Simulation summary

Task: estimate the r2SCAN meta-GGA result for the (110) surface of BiNiSe in P213 (ending in half a plane of Se over Ni).
Answer: work function 4.82 eV

Task: estimate the N12 result for a (010) film of CN (~11 Å thick, outermost C replaced by Si).
Answer: work function 4.97 eV

Q: What does r2SCAN meta-GGA give for a (110) slab of Hf₃Ge (hafnium germanide) in P4₂/n (2 Hf termination above HfGe)?
A: The work function is 3.51 eV.

Q: What does r2SCAN meta-GGA give for a (001) slab of Mg-Au-Ga compound MgAu₅Ga in P4/mmm (2 Au termination above MgAu)?
A: The work function is 4.68 eV.

Task: estimate the r2SCAN meta-GGA result for a (100) slab of C15 ZrW₂ (half a plane of W termination above Zr).
Answer: work function 3.94 eV

Task: estimate the r2SCAN meta-GGA result for a (001) slab of V-Au compound VAu₅ in Cmmm (half a plane of Au termination above VAu₂).
Answer: work function 4.77 eV

Q: What does DFT-LDA give for a (101̄0) slab of Ni3Sn-type Ti₃In (thickness t = 5.1 Å)?
A: The work function is 4.06 eV.

Q: What does r2SCAN meta-GGA give for a (101̄0) slab of Pt-Zr-Al compound Pt₂ZrAl in P6₃/mmc (half a plane of Al termination above Pt₂Zr)?
A: The work function is 4.01 eV.

Q: What does r2SCAN+rVV10 give for the (0001) surface of Fe3Ni in R-3m (6.5 Å film)?
A: The work function is 3.93 eV.

Task: estimate the HSEsol result for a (101̄1) slab of Pt-Cu compound PtCu₆ in R3̄ (thickness t = 12.9 Å).
Answer: work function 4.39 eV

Task: estimate the r2SCAN meta-GGA result for a (101̄1) slab of Sc-Zr-Al compound Sc₃ZrAl₈ in R3m (Al termination above Sc, 3 Al and Zr).
Answer: work function 3.97 eV

Task: estimate the r2SCAN meta-GGA result for the (010) surface of SrIrIn2 in Cmcm (ending in Sr over 2 In).
Answer: work function 2.38 eV

Q: What does DFT (PBEsol) give for the (100) surface of Y2MgGa2 in P4/mbm?
A: The work function is 3.69 eV.

Task: estimate the r2SCAN meta-GGA result for a (101̄0) slab of Hf-Zr-Au-Ga compound HfZrAu₂Ga₂ in P6̄m2 (2 Ga termination above HfZr).
Answer: work function 4.84 eV

Q: What does r2SCAN meta-GGA give for a (110) slab of ScIrO₄ (scandium iridium oxide) in P2/c?
A: The work function is 6.24 eV.

Task: estimate the DFT-LDA result for the (001) surface of YZr4N4 in I4/m (9.1 Å film).
Answer: work function 2.81 eV

Task: estimate the r2SCAN meta-GGA result for a (010) slab of CaIr₂O₆ (calcium iridium oxide) in Pnma (half a plane of CaO₂ termination above O).
Answer: work function 4.73 eV

Task: estimate the r2SCAN meta-GGA result for a (0001) slab of Ba-Mg compound BaMg₃ in P6₃/mmc (thickness t = 8.0 Å).
Answer: work function 2.42 eV

Task: estimate the r2SCAN meta-GGA result for the (110) surface of purple plague (AuAl2) in Fm-3m.
Answer: work function 4.63 eV

Task: estimate the v2-sregTM result for a (100) slab of Ba-Sr-Pt compound Ba₃Sr₂Pt in Immm (thickness t = 8.8 Å).
Answer: work function 2.52 eV

Q: What does HSEsol give for a (101) film of Ti-Ag compound TiAg (~14 Å thick, outermost Ag replaced by Cu)?
A: The work function is 4.24 eV.

Q: What does r2SCAN meta-GGA give for the (100) surface of LaRu4Sb12 in Im-3 (ending in 4 Sb over 4 Ru)?
A: The work function is 4.64 eV.

Q: What does r2SCAN meta-GGA give for a (110) slab of Nb-V compound Nb₃V in Fm3̄m?
A: The work function is 4.51 eV.

Q: What does r2SCAN meta-GGA give for a (100) slab of Ca-Zn-Ga-Al compound CaZn₂GaAl in Imm2 (thickness t = 12.2 Å)?
A: The work function is 4.01 eV.

Task: estimate the r2SCAN+rVV10 result for a sheet of WSnSeS₃ (at the lattice parameters of WReSeS₃) (remark: doubtful).
Answer: work function 5.57 eV

Task: estimate the DFT-LDA result for a (110) slab of Mo-Cr compound MoCr₃ in Cmcm (nonmagnetic calculation).
Answer: work function 4.28 eV

Task: estimate the r2SCAN+U+rVV10 result for a (100) slab of Cu₁₃O₇ (copper oxide) in C2/c.
Answer: work function 6.16 eV

Q: What does r2SCAN meta-GGA give for the (10-10) surface of D019 Fe3Sn in P63/mmc?
A: The work function is 4.52 eV.

Task: estimate the r2SCAN meta-GGA result for a (110) slab of Ta-Nb-Ni compound TaNbNi₆ in P4/mmm (nonmagnetic calculation).
Answer: work function 4.57 eV

Task: estimate the r2SCAN meta-GGA result for the (001) surface of CoPd3Cu2 in P4/mmm (ending in Pd over Cu, Pd and Co).
Answer: work function 5.05 eV

Task: estimate the r2SCAN meta-GGA result for the (0001) surface of 4H-Ag in P63/mmc (ending in Ag over Ag).
Answer: work function 4.36 eV
In experiments on Ag (phase not stated), the work function is 4.3 eV (in vacuum).

Q: What does r2SCAN+rVV10 give for a (101) slab of Ba₁₀Bi₄O₃ (barium bismuth oxide) in I4/mmm (Ba termination above Bi)?
A: The work function is 2.05 eV.